DFT results

[HSE] Al2In2N2PAs (Pmm2), +1% (100) biaxial strain: theoretical E_gap = 0.00 eV
[r²SCAN] Gd2PtAl6Si4 (R-3m): theoretical E_gap = 0.00 eV
[rev-vdW-DF2] BiSb3Se4Te2 (Cm), sheet, 3 monolayers: theoretical E_gap = 0.41 eV
[HSE] Li4AlIrO6 (C2): theoretical E_gap = 1.11 eV
[HSE] Sr4La4Al6WSiO24 (P4mm): theoretical E_gap = 3.74 eV
[HSE03] InAl2P3 (P3m1), under 3 GPa: theoretical E_gap = 1.67 eV
[r²SCAN] As16O41 (C2): theoretical E_gap = 1.77 eV
[r2SCAN+U] NiNb2O6 (P-1): theoretical E_gap = 3.16 eV [measured: NiNb2O6 (columbite-type orthorhombic, Pbcn): band gap = 2.2 eV]
[HSE] CsCrP2OS6 (C2): theoretical E_gap = 1.33 eV
[r²SCAN] Sc4Si2C (C2/m): theoretical E_gap = 0.00 eV
[rMS-RPBEl] Ta2V5 (I4/mmm), lattice fixed to that of Ta2Nb5: theoretical E_gap = 0.00 eV
[HSE] Mo0.133Ga0.867As (F-43m), random alloy: theoretical E_gap = 0.34 eV